Ge3SbSe6 (space group P21/m, #11) by r2SCAN+rVV10 => unit-cell volume (20 atoms) 504.8 Å³, volume per atom 25.24 Å³
Rh-Cu compound RhCu3 (space group P-6m2, #187) by r2SCAN+SOC => unit-cell volume 48.98 Å³, number of atoms in the cell 4, volume per atom 12.25 Å³
ordered HfS0.5SeTe0.5 (space group P3m1, #156) by r2SCAN+D3(BJ) => unit-cell volume 154.8 Å³, number of atoms in the cell 6, volume per atom 25.81 Å³
MgCd2P2 (space group P-3m1) by GGA-PBEsol => unit-cell volume 100.4 Å³, number of formula units Z 1
FeIO3Sr2 (space group P4/nmm, #129) by r2SCAN+U+rVV10 => unit-cell volume (14 atoms) 257.5 Å³
I6LuSb (space group C2, #5) by HSE06+D3(BJ) => unit-cell volume (16 atoms) 624.5 Å³
lithium chloride monoammoniate (space group Pmn21, #31) by r2SCAN+rVV10 => unit-cell volume (Z = 2) 143.3 Å³
sodium lithium lanthanum bromide NaLi2LaBr6 (space group R3, #146) by r2SCAN+rVV10 => unit-cell volume (hexagonal axes, Z = 3) 841.5 Å³, volume per atom 28.05 Å³
NiCl2 (space group Imm2) by r2SCAN+U+rVV10 => unit-cell volume 231.2 Å³, number of atoms in the cell 12
GeSc4Te3 (space group Pm-3m, #221) by r2SCAN+rVV10 => unit-cell volume 192.2 Å³, number of formula units Z 1
strontium aluminum hydride SrAlH5 (space group Pnma, #62) by r²SCAN => unit-cell volume (Z = 4) 350.3 Å³
magnesium gallium fluoride MgGaF5 (space group C2221, #20) by r²SCAN => unit-cell volume (Z = 4) 306.9 Å³
ZrCuZn11 (space group C2/m) by r²SCAN => unit-cell volume (Z = 2) 372.3 Å³, volume per atom 14.32 Å³
rock-salt SrSe (space group Fm-3m) by DFT-LDA => unit-cell volume 230.9 Å³, number of formula units Z 4
Al2As3Ga8PSb6 (space group P1, #1) by GGA-PBE => unit-cell volume 539.2 Å³, number of formula units Z 1, volume per atom 26.96 Å³
calcium manganese aluminum silicide CaMn4Al6Si2 (space group Immm, #71) by r²SCAN => unit-cell volume (Z = 2) 390.5 Å³, volume per atom 15.02 Å³